InAgSr (Imm2, #44) was studied in r2SCAN, where its V_zz(Ag) equals 9.17 ×10²¹ V/m², its (V_xx − V_yy)/V_zz at the Ag site equals 0.34, its V_zz(In) equals 3.20 ×10²¹ V/m², its (V_xx − V_yy)/V_zz at the In site equals 0.41, its magnitude of the In quadrupole coupling constant equals 59.7 MHz and its highest pure quadrupole resonance frequency of indium equals 9.81 MHz.
Within r2SCAN, GaLa₂ (Pnma, #62) is found to have a V_zz(Ga) of -2.14 ×10²¹ V/m², a (V_xx − V_yy)/V_zz at the Ga site of 0.73, a magnitude of the Ga quadrupole coupling constant of 8.84 MHz and a highest pure quadrupole resonance frequency of gallium of 4.80 MHz.
Within r2SCAN, Pd₂TiZr₃ (P4mm, #99) is found to have a V_zz(Ti) of 2.05 ×10²¹ V/m², a (V_xx − V_yy)/V_zz at the Ti site of 0.00, a magnitude of the Ti quadrupole coupling constant of 12.3 MHz and a highest pure quadrupole resonance frequency of titanium of 2.63 MHz.
Tl₅SeBr₂F (Cmc2₁, #36) was studied in r2SCAN+rVV10, where its V_zz(Se) equals -5.87 ×10²¹ V/m², its (V_xx − V_yy)/V_zz at the Se site equals 0.08, its V_zz(F) equals -2.30 ×10²¹ V/m² and its (V_xx − V_yy)/V_zz at the F site equals 0.91.
Within r2SCAN, TiCrAgS₄ (P2/m, #10) is found to have a V_zz(Cr) of 1.03 ×10²¹ V/m², a (V_xx − V_yy)/V_zz at the Cr site of 0.31, a magnitude of the Cr quadrupole coupling constant of 3.73 MHz, a highest pure quadrupole resonance frequency of chromium of 1.90 MHz, a V_zz(Ti) of 1.15 ×10²¹ V/m² and a (V_xx − V_yy)/V_zz at the Ti site of 0.91.
ZnIrRhBa (R3m, #160) was studied in r2SCAN, where its V_zz(Zn) equals 12.1 ×10²¹ V/m², its (V_xx − V_yy)/V_zz at the Zn site equals 0.00, its magnitude of the Zn quadrupole coupling constant equals 35.6 MHz and its highest pure quadrupole resonance frequency of zinc equals 10.7 MHz.
GaAl2Te3 (C2/m) was studied in r2SCAN+rVV10, where its V_zz(Ga) equals -7.94 ×10²¹ V/m², its (V_xx − V_yy)/V_zz at the Ga site equals 0.10, its magnitude of the Ga quadrupole coupling constant equals 32.8 MHz and its highest pure quadrupole resonance frequency of gallium equals 16.4 MHz.
InZn₂Y₂ (Cmmm, #65) was studied in r2SCAN, where its V_zz(Y) equals -1.90 ×10²¹ V/m², its (V_xx − V_yy)/V_zz at the Y site equals 0.01, its V_zz(Zn) equals -4.61 ×10²¹ V/m², its (V_xx − V_yy)/V_zz at the Zn site equals 1, its magnitude of the Zn quadrupole coupling constant equals 13.6 MHz and its highest pure quadrupole resonance frequency of zinc equals 3.60 MHz.
Within r2SCAN, InZnAu₂Ba (I-4m2, #119) is found to have a V_zz(Ba) of 5.24 ×10²¹ V/m², a (V_xx − V_yy)/V_zz at the Ba site of 0.00, a magnitude of the Ba quadrupole coupling constant of 29.9 MHz, a highest pure quadrupole resonance frequency of barium of 15.0 MHz, a V_zz(Zn) of 1.29 ×10²¹ V/m² and a (V_xx − V_yy)/V_zz at the Zn site of 0.00.
Rh6IrPd (P4/mmm) was studied in r2SCAN, where its V_zz(Pd) equals -0.43 ×10²¹ V/m², its (V_xx − V_yy)/V_zz at the Pd site equals 0.00, its magnitude of the Pd quadrupole coupling constant equals 6.78 MHz and its highest pure quadrupole resonance frequency of palladium equals 2.04 MHz.
Within r2SCAN+rVV10, Ag(O2)2F (C2/m) is found to have a V_zz(F) of 17.0 ×10²¹ V/m² and a (V_xx − V_yy)/V_zz at the F site of 0.01.
Re₂LaSi₂ (Imma, #74) was studied in r2SCAN, where its V_zz(La) equals -3.73 ×10²¹ V/m², its (V_xx − V_yy)/V_zz at the La site equals 0.98, its magnitude of the La quadrupole coupling constant equals 18.6 MHz and its highest pure quadrupole resonance frequency of lanthanum equals 3.57 MHz.
Within r2SCAN, KBaSiO3(OH) (P21) is found to have a V_zz(Si) of 3.78 ×10²¹ V/m² and a (V_xx − V_yy)/V_zz at the Si site of 0.35.
AlCuNiHf (P-3m1, #164) was studied in r2SCAN, where its V_zz(Hf) equals -13.7 ×10²¹ V/m², its (V_xx − V_yy)/V_zz at the Hf site equals 0.00, its magnitude of the Hf quadrupole coupling constant equals 1119 MHz, its highest pure quadrupole resonance frequency of hafnium equals 240 MHz, its V_zz(Ni) equals -0.30 ×10²¹ V/m² and its (V_xx − V_yy)/V_zz at the Ni site equals 0.00.
Within r2SCAN, K₂TeF₆ (P31c, #159) is found to have a V_zz(Te) of -26.9 ×10²¹ V/m² and a (V_xx − V_yy)/V_zz at the Te site of 0.00.
Within r2SCAN, Y₂GeO₅ (C2/c, #15) is found to have a V_zz(Ge) of 4.12 ×10²¹ V/m², a (V_xx − V_yy)/V_zz at the Ge site of 0.80, a magnitude of the Ge quadrupole coupling constant of 19.5 MHz and a highest pure quadrupole resonance frequency of germanium of 3.08 MHz.